Calculated properties

1. bismuth cadmium selenide Bi4CdSe7 in C2/m, no. 12: r2SCAN+rVV10 bulk modulus B 41 GPa
2. VCrCo2Si2 in P-62m: r²SCAN bulk modulus B 175 GPa
3. magnesium cobalt antimonide Mg2Co3Sb in R-3m, no. 166: r²SCAN bulk modulus B 105 GPa
4. In2AsSe in R-3m, no. 166: r²SCAN bulk modulus B 67 GPa
5. Hf3RhIr2 in P4/mmm: r²SCAN bulk modulus B 210 GPa
6. lanthanum yttrium indium carbide La2YInC in P4/mmm, no. 123: r²SCAN bulk modulus B 65 GPa
7. copper phosphide Cu5P in Cmmm, no. 65: r²SCAN bulk modulus B 155 GPa
8. CaSb3Se6 in P21/m: r2SCAN+rVV10 bulk modulus B 34 GPa